DFT results

r2SCAN meta-GGA gives CuFeNi₂ [P4/mmm] a net magnetic moment of 4.6 μB per formula unit. PBEsol+SOC predicts that Fe₂O₄Yb [R3̄m] (remark: 4f moments left out) has a net magnetic moment of 8.03 μB per formula unit. r2SCAN meta-GGA predicts that Gd₃O₃₆ScTa₁₂ [Cm] (remark: the magnetic order is undecided) has a net magnetic moment of 7.00 μB per formula unit. r2SCAN+rVV10 predicts that CsNaS [P4/nmm] has a net magnetic moment of 0.00 μB per formula unit. r2SCAN meta-GGA gives AcO₄Ta [I4₁/a] a net magnetic moment of 0.00 μB per formula unit. r2SCAN+U predicts that ClCo₈O₁₉P₄ [P1] has a net magnetic moment of 1.00 μB per formula unit. r2SCAN meta-GGA predicts that STa₂ [P4/nmm] has a net magnetic moment of 0.00 μB per formula unit. r2SCAN meta-GGA gives Be₂Co₇Tb₃ [R3̄m] (remark: 4f moments left out) a net magnetic moment of 0.00 μB per formula unit. r2SCAN meta-GGA gives MnP-type RhSb a net magnetic moment of 0.00 μB per formula unit. r2SCAN meta-GGA predicts that Sb₂Ti [I4/mcm] has a net magnetic moment of 0.00 μB per formula unit. r2SCAN+U predicts that BaNi₂O₆Si [P2₁/m] (remark: the magnetic order is undecided) has a net magnetic moment of 0.00 μB per formula unit. DFT (PBEsol) gives La₂MgMnO₆ [R3̄] (remark: other calculations of this phase find no net moment) a net magnetic moment of 3.0 μB per formula unit. r2SCAN meta-GGA gives GeS₄V₂ [P2₁/m] a net magnetic moment of 0.00 μB per formula unit. r2SCAN+rVV10 gives TiS3 [P21/m] a net magnetic moment of 0.00 μB per formula unit. DFT (PBEsol) gives C₃Cr₂U₂ [C2/m] a net magnetic moment of 0.00 μB per formula unit. r2SCAN meta-GGA predicts that B₇Co₄Ta₃ [Cmcm] has a net magnetic moment of 1.10 μB per formula unit.